DD-RSH-CAM predicts that a vacancy on the As sublattice in BeSiAsP in Cc has a transition level above valence band (+1/0) of 0.88 eV, a transition level below conduction band (+1/0) of 0.88 eV, a transition level above valence band (0/-1) of 1.51 eV and a transition level below conduction band (0/-1) of 0.25 eV.

r2SCAN+rVV10 with HSE06 band edges predicts that a S dopant on a N site in C9H5N3 in P2_1/c (Wyck. 4e, frac. coords [0.38, 0.67, 0.72]) has a transition level above valence band (+1/0) of 1.14 eV, a transition level below conduction band (+1/0) of 1.99 eV, a transition level above valence band (0/-1) of 3.03 eV and a transition level below conduction band (0/-1) of 0.09 eV.